Calculations on Rh2PtGe4 (space group C2/m) with r2SCAN yield an elastic stiffness C44 of 69.4 GPa, an elastic stiffness C55 of 86.5 GPa, an elastic stiffness C66 of 89.7 GPa, an elastic stiffness C15 of -16.1 GPa, an elastic stiffness C25 of -3.7 GPa and an elastic stiffness C35 of -6.0 GPa.

Calculations on NaVH3BP2O10 (space group C2/c) with r²SCAN+U yield an elastic stiffness C46 of -3.2 GPa.